{"compound": "SrHg3", "space_group": "P63/mmc", "method": "r²SCAN", "resistivity rise at 300 K [% per K]": 0.34, "resistivity at 77 K [μΩ cm]": 9.8, "resistivity of 8nm wire along best of three axes at 300 K [μΩ cm]": 41, "current weighted mean free path at 300 K [nm]": 3.7, "Drude lifetime at 300 K [fs]": 4.3, "electronic thermal conductivity by Wiedemann Franz at 300 K [W/(m K)]": 18}
{"compound": "Ca4AsP11", "space_group": "P1", "system": "(100) plane strained biaxially by +1%", "method": "GW (G0W0@PBE)", "theoretical band gap [eV]": 1.8}
{"compound": "hexagonal La2O2S", "method": "rSCAN", "theoretical band gap [eV]": 3.4}
{"compound": "YbNiSi2", "space_group": "Cmcm", "method": "r²SCAN", "states at the Fermi level [per eV per atom]": 0.59}
{"compound": "SrMgPd", "space_group": "Pnma", "method": "r²SCAN", "highest phonon energy [meV]": 29}
{"compound": "SrGeWO6", "space_group": "P312", "system": "at 600 kelvin", "method": "r²SCAN", "lattice thermal conductivity (a) [W/(m K)]": 2.5, "lattice thermal conductivity (b) [W/(m K)]": 2.5, "lattice thermal conductivity (c) [W/(m K)]": 1.6}
{"compound": "RbCeTiS4", "space_group": "P2_1/m", "method": "r²SCAN+rVV10", "energy above hull [meV/atom]": 28, "cohesive energy [eV/atom]": 5.07, "density [g/cm³]": 3.46}
{"compound": "Fe3CoPd2Ni6", "space_group": "P4mm", "method": "r²SCAN", "magnetic moment [μB per atom]": 1.3}
{"compound": "Ag2MoI4O14", "space_group": "C2/c", "method": "HSE06, corrected for spin-orbit coupling", "theoretical least direct gap [eV]": 3.63}
{"compound": "Ba3MgIr2O9", "space_group": "P63/mmc", "system": "(10-10) surface, ending in half a plane of Ba2Mg2 over O", "method": "r²SCAN", "tensile surface stress averaged over directions [N/m]": -0.3}
{"compound": "ferroelectric LiTaO3", "space_group": "R3c", "system": "Au substituting for Ta, 1 in 14", "method": "r²SCAN+D3(BJ)-ATM", "substitution energy [eV]": 12.3}
{"compound": "Zn4Te3Se", "space_group": "P-43m", "system": "zinc diffusing interstitially, ion charge: 2, path: the easiest", "method": "HSE06 on a learned potential's paths", "migration barrier [eV]": 0.54}
{"compound": "Fd-3m ZrW2(110) on C2/m Al2O3(100)", "method": "r²SCAN+rVV10", "remark": "this method failed a lab check: work of separation", "work of separation [J/m²]": 1.09}
{"compound": "CrTeBr", "space_group": "P3m1", "method": "r²SCAN+rVV10", "other spins edge below the valence band top [eV]": 0.47, "other spins edge above the conduction band bottom [eV]": 1.01}
{"compound": "La3Tl5", "space_group": "Cmcm", "method": "r²SCAN", "unscreened plasma energy of free electrons [eV]": 2.33, "least unscreened plasma energy over polarisations [eV]": 2.26, "lowest plasmon [eV]": 10.86, "plasmonic quality −ε1/ε2 at 633 nm": 0.15, "sunlight absorbed by an opaque piece [%]": 42, "daylight through a 10 nm film [%]": 25}
{"compound": "HfWSi(101) surface", "space_group": "Pnma", "system": "HfSi termination above Hf", "method": "r²SCAN", "tensile surface stress averaged over directions [N/m]": 1.3}
{"compound": "50ZnO·29MgO·16GeO2·5SnO2 glass", "method": "r²SCAN+rVV10", "remark": "a learned potential made the glass", "density [g/cm³]": 4.707, "Young's modulus [GPa]": 92.323, "mean coordination of the cations": 4.407, "mean bond length [Å]": 1.968, "formation energy [eV/atom]": -1.973}
{"compound": "Ru3IrO8", "space_group": "Immm", "method": "r²SCAN", "density [g/cm³]": 8.22, "energy above competing phases [meV/atom]": 0, "cohesive energy [eV/atom]": 5.20, "states at Fermi level [per eV per atom]": 0.39}
{"compound": "Eu3Fe5O12 garnet", "method": "B3LYP", "theoretical band gap [eV]": 2.6}
{"compound": "Rh2SiBi", "space_group": "Pmc2_1", "method": "r²SCAN", "permittivity at 633 nm (ε1)": 6.6, "permittivity at 633 nm (ε2)": 23}
{"compound": "ZrIrPt2", "space_group": "P4/mmm", "system": "(212) surface", "method": "PBEsol", "work function [eV]": 4.6}
{"compound": "AcPdRuO6", "space_group": "P-31c", "method": "r²SCAN shifted to the HSE06 gap", "refractive index at 589 nm (across c)": 2.76, "refractive index at 589 nm (along c)": 2.60}
{"compound": "Na3AlH6", "space_group": "P2_1/c", "method": "r²SCAN", "electrons per atom (filled shells, Al 3p)": 2.2, "band centre from the valence band top (filled shells, Al 3p) [eV]": -2.74, "electrons per atom (filled shells, H 1s)": 1.4, "band centre from the valence band top (filled shells, H 1s) [eV]": -1.95}
{"compound": "H3SBr", "space_group": "R3m", "system": "under uniaxial strain of -1.5% in the [1-100] direction", "method": "rVV10", "lowest optical phonon at the zone centre (negative if imaginary) [cm⁻¹]": 121.3}
{"compound": "TbCoGa5", "space_group": "P4/mmm", "method": "r²SCAN", "wavelength (dip in reflectance) [nm]": 620, "reflectance (dip in reflectance) [%]": 51}
{"compound": "BaMgF4", "space_group": "Cmc2_1", "system": "sulfur at the fluorine position (S_F), 4a site, fractional coordinates 0, 0.08, 0.55, growth limit where the defect forms most readily", "method": "r²SCAN with HSE06 band edges", "remark": "further charges may be stable", "formation energy with Fermi level in mid gap [eV]": 2.39}
{"compound": "NaBaBi", "space_group": "P-62m", "method": "r²SCAN+rVV10 and r²SCAN", "largest shear thickness coupling k2 [%]": 0.5, "largest clamped film e31f [C/m²]": 0.14, "largest harvesting figure [GPa]": 0.14}
{"compound": "La7PBr12", "space_group": "R-3", "method": "r²SCAN+rVV10", "energy above hull [meV/atom]": 26, "cohesive energy [eV/atom]": 4.61, "density [g/cm³]": 4.75}
{"compound": "rutile NiF2", "method": "r²SCAN+U", "shear modulus [GPa]": 43.4, "Young's modulus [GPa]": 117, "Poisson ratio": 0.34, "density [g/cm³]": 4.81, "hydrostatic bulk modulus [GPa]": 124, "universal anisotropy index": 2.7, "lab value": "shear modulus = 45.9 GPa (rutile, 300 K, Hill average from single-crystal elastic constants, ultrasonic pulse), Poisson's ratio = 0.331 (rutile, 300 K, Hill average from single-crystal elastic constants, ultrasonic pulse), density = 4.72 g/cm³ (pycnometry in benzene), bulk modulus = 120.7 GPa (adiabatic)"}
{"compound": "CuAl2O4 spinel", "method": "HSE06", "electron density of states mass [m_e]": 2.1, "effective density of conduction states at 300 K [per cm³]": 7.6e+19, "hole mass [m_e]": 1.5, "hole density of states mass [m_e]": 4.6, "effective density of valence states at 300 K [per cm³]": 2.5e+20}
{"compound": "CaCr2P2", "space_group": "I4/mmm", "method": "r²SCAN", "mean interband ε2 from 800 to 2500 nm": 16}
{"compound": "Fe2PoCl8", "space_group": "C2/m", "method": "r²SCAN+U+rVV10", "electron density of states mass [m_e]": 1.6, "effective density of conduction states at 300 K [per cm³]": 5e+19, "distance to the next conduction band of its spin [eV]": 0.24, "hole mass [m_e]": 7.7, "hole density of states mass [m_e]": 9.1, "effective density of valence states at 300 K [per cm³]": 6.9e+20}